Calculated properties

r²SCAN gives Hf5Ge2Sb2 in Cmce, orthorhombic a unit cell volume (36 atoms) of 742.7 Å³. DFT-LDA gives TaW5 in C2/m, monoclinic a unit cell volume of 187.9 Å³ and a number of atoms in the cell of 12. r²SCAN gives Al5N2As2Sb in R3m, rhombohedral a unit cell volume (hexagonal axes) of 551.7 Å³ and a number of atoms in the cell of 30. r²SCAN gives InGa4As5 in Cm a unit cell volume of 476.7 Å³, a number of formula units Z of 2 and a volume per atom of 23.84 Å³. GGA-PBEsol predicts that ordered AlP0.75Sb0.25 in Amm2, orthorhombic has a unit cell volume (16 atoms) of 359.5 Å³. CHGNet 0.3.0 (machine-learned potential) gives magnesium metasilicate post-perovskite in Cmcm, orthorhombic a unit cell volume (20 atoms) of 166.7 Å³. r2SCAN+SOC predicts that Sc2WN4 in Fddd, orthorhombic has a unit cell volume of 724.1 Å³, a number of atoms in the cell of 56 and a volume per atom of 12.93 Å³. r²SCAN predicts that La2Ir4CuGa3 in P-4m2 has a unit cell volume of 185.9 Å³ and a number of atoms in the cell of 10. GGA-PBE predicts that periclase (magnesia) has a unit cell volume (8 atoms) of 78.22 Å³. r2SCAN+rVV10 gives RbAg3S2 in C2/m, monoclinic a unit cell volume of 541.0 Å³, a number of atoms in the cell of 24 and a volume per atom of 22.54 Å³. HSE06+D3 gives Hg3AsSe4Br in P63mc a unit cell volume (Z = 2) of 472.5 Å³. DFT-LDA predicts that Cs3Au2Cl in Immm has a unit cell volume of 481.2 Å³, a number of formula units Z of 2 and a volume per atom of 40.10 Å³. r²SCAN predicts that Ag6InSn in P-6m2, hexagonal has a unit cell volume (Z = 1) of 148.9 Å³. r²SCAN predicts that Zr2SiN4 in I41/amd, tetragonal has a unit cell volume of 1327 Å³ and a number of atoms in the cell of 112. r2SCANh predicts that LaGa26As27 in F-43m, cubic has a unit cell volume of 5005 Å³ and a number of formula units Z of 4. GGA-PBE gives ZrMoN2 in P-3m1, trigonal a unit cell volume of 44.45 Å³ and a number of atoms in the cell of 4.